First-principles data

UNi2P2 [I4/mmm, #139], compare: structure
functional: PBEsol
GGA-PBEsol atomic volume: 13.53 Å^3/atom
formation energy calculated with the PBEsol functional: -0.824 eV atom⁻¹
maximum atomic moment m_max at the PBEsol level: 1.15 μB